First-principles data

Q: What does r2SCAN+rVV10 with HSE06 band edges give for the trigonal tin disulfide (0001)/tetragonal hafnium oxide (101) interface?
A: The ΔEv (SnS2 relative to HfO2) is 0.394 eV and the ΔEc (SnS2 relative to HfO2) is -3.63 eV.

Task: estimate the r2SCAN+rVV10 with HSE06 band edges result for Fm-3m KF(100) on I4/mmm Bi2O2Se(101).
Answer: ΔEv (KF relative to Bi2O2Se) -3.73 eV and ΔEc (KF relative to Bi2O2Se) 3.72 eV

Task: estimate the r2SCAN+rVV10 with HSE06 band edges result for the orthorhombic indium monosulfide (010)/cubic cesium chloride (110) interface.
Answer: ΔEv (InS relative to CsCl) 1.85 eV and ΔEc (InS relative to CsCl) -2.85 eV

Q: What does r2SCAN+rVV10 with HSE06 band edges give for the orthorhombic palladium diselenide (001)/perovskite lanthanum lutetium oxide (100) interface?
A: The ΔEv (PdSe2 relative to LaLuO3) is 2.16 eV.